Simulation summary

Calculations on tetragonal AlMnPb (P4/nmm) with SevenNet-l3i5 (machine-learned potential) yield a volume of the unit cell (6 atoms) of 110.5 Å³. Calculations on tetragonal AlTi5Zn2 (I4/mmm) with r²SCAN yield a volume of the unit cell (16 atoms) of 257.1 Å³. With LDA, we obtain for rhombohedral CKNO (R3m) a volume of the unit cell (hexagonal axes, 12 atoms) of 213.4 Å³. Calculations on NbNiSi (F-43m) with revPBE yield a volume of the unit cell (12 atoms) of 184.4 Å³ and a volume per atom of 15.37 Å³.